First-principles data

r2SCAN+rVV10 run on CuNaRb2Cl6 (Fm-3m) finished: energy required to liberate one Cl2 molecule = 0.61 eV per molecule, mass of Cl2 liberated in step 1 per unit mass of starting material = 7.5 %